Simulation summary

Within PBE, Y4Cu7Be2Si7 (space group P4mm) is found to have a conventional cell volume of 309.4 Å³, a number of atoms in the cell of 20 and a volume per atom of 15.47 Å³.
Within MACE-MPA-0 (machine-learned potential), monoclinic PbCdTe2 (space group C2/m) is found to have a conventional cell volume of 511.6 Å³ and a number of atoms in the cell of 16.
Within r2SCAN, hexagonal LiPt4 (space group P6_3/mmc) is found to have a conventional cell volume (Z = 4) of 418.8 Å³.
Within r²SCAN+rVV10, orthorhombic MnAs2 (space group I2_12_12_1) is found to have a conventional cell volume of 259.4 Å³ and a number of formula units Z of 4.
hexagonal CrTa3Se8 (space group P-6m2) was studied in r²SCAN+rVV10, where its conventional cell volume equals 260.6 Å³ and its number of formula units Z equals 1.
tetragonal Ba2SiO4 (space group I4/mmm) was studied in PBEsol, where its conventional cell volume equals 193.8 Å³ and its number of atoms in the cell equals 14.
orthorhombic CuMgO2 (space group Cmme) was studied in r²SCAN+U+rVV10, where its conventional cell volume equals 149.8 Å³, its number of atoms in the cell equals 16 and its volume per atom equals 9.360 Å³.
Within PBEsol, trigonal IrCo3Ni2 (space group P-3m1) is found to have a conventional cell volume (6 atoms) of 67.80 Å³.
rhombohedral Ba2BiSbO6 was studied in vdW-DF-C09, where its conventional cell volume (hexagonal axes, 30 atoms) equals 477.0 Å³.
Within PBE, SrCaHf2O6 (space group P4/mmm) is found to have a conventional cell volume of 139.9 Å³ and a number of atoms in the cell of 10.
Within r2SCAN, stishovite (SiO2) (space group P42/mnm) is found to have a conventional cell volume of 46.74 Å³, a number of formula units Z of 2 and a volume per atom of 7.790 Å³.
cinnabar-type CdTe was studied in PBEsol, where its conventional cell volume (6 atoms) equals 182.2 Å³.